* Hf2Ti2SnS10, 2D slab: TM calculated largest spacing between adjacent energy levels near the Fermi level 0.829 eV, calculated E_gap (HOMO-LUMO) 0.829 eV
* Cd4Hg3Te7 (space group No. 5), aluminum at the cadmium position (AlCd) (site 3 of 4), site fraction 1/8: DFT-HSE06 calculated largest spacing between adjacent energy levels near the Fermi level 0.490 eV, calculated E_gap (HOMO-LUMO) 0.000 eV
* ilmenite-type ZnSiO3 (space group R-3), Au substituting for Si, 1 in 8: DFT-r2SCAN calculated largest spacing between adjacent energy levels near the Fermi level 1.461 eV, calculated E_gap (HOMO-LUMO) 0.964 eV
* Pb5Sn3SSe7 (space group No. 6): TM calculated largest spacing between adjacent energy levels near the Fermi level 0.234 eV, calculated E_gap (HOMO-LUMO) 0.234 eV
* double perovskite La2NiRuO6, iron at the nickel position (FeNi), site fraction 1/4: PBE0 (remark: doubtful: the run may have ended in a false, metastable or unconverged electronic or spin state) calculated largest spacing between adjacent energy levels near the Fermi level 0.513 eV
* In2CrTeO8 (space group No. 65): DFT-HSE06 (remark: doubtful) calculated largest spacing between adjacent energy levels near the Fermi level 2.067 eV
* RaAs2O6 (space group No. 162): optB88-vdW calculated largest spacing between adjacent energy levels near the Fermi level 3.474 eV, calculated E_gap (HOMO-LUMO) 3.474 eV
* ordered Ba1.5Ca0.5GeO4 (space group No. 164): DFT-HSE06 calculated largest spacing between adjacent energy levels near the Fermi level 6.031 eV, calculated E_gap (HOMO-LUMO) 6.031 eV
* Ba8Mg4AsO11 (space group No. 5): r²SCAN+D4 calculated largest spacing between adjacent energy levels near the Fermi level 1.626 eV, calculated E_gap (HOMO-LUMO) 0.000 eV
* Zn5SSe2Te2 (space group Cm): DFT-HSE06 calculated largest spacing between adjacent energy levels near the Fermi level 2.022 eV, calculated E_gap (HOMO-LUMO) 2.022 eV
* bismuth oxytelluride (space group No. 139), strontium at the bismuth position (SrBi), site fraction 1/10: DFT-HSE06 calculated largest spacing between adjacent energy levels near the Fermi level 0.614 eV, calculated E_gap (HOMO-LUMO) 0.000 eV
* Be3ZnSe4 (space group P-43m, No. 215), B on the Zn site, 1/8 substitution: DFT-HSE06 calculated largest spacing between adjacent energy levels near the Fermi level 3.358 eV, calculated E_gap (HOMO-LUMO) 0.000 eV
* InGaAlSb3 (space group No. 6): DD-PBE0 calculated largest spacing between adjacent energy levels near the Fermi level 0.474 eV, calculated E_gap (HOMO-LUMO) 0.474 eV
* 1T-hafnium(IV) selenide (space group No. 164): DFT-HSE06 calculated largest spacing between adjacent energy levels near the Fermi level 1.157 eV, calculated E_gap (HOMO-LUMO) 1.157 eV; vs measured: band gap = 1.13 eV (n-type)
* Ag2PbMnCl6 (space group No. 148), neutral native chlorine interstitial (Cl_i), 30-site supercell: DFT-HSE06 calculated largest spacing between adjacent energy levels near the Fermi level 2.025 eV, calculated E_gap (HOMO-LUMO) 1.218 eV, total magnetic moment per cell 14 μB, largest atomic spin magnetic moment 4.606 μB
* ordered Ga0.5Al0.5BAs2 (space group No. 38): DFT-r2SCAN calculated largest spacing between adjacent energy levels near the Fermi level 0.899 eV, calculated E_gap (HOMO-LUMO) 0.899 eV